First-principles data

Within r2SCAN, Hf3NbO8 [Cmmm] (+1% uniaxial strain along [001]) is found to have a strain energy per atom of 0.704 meV/atom and an applied uniaxial stress (σ > 0 for tension) of 2.209 GPa.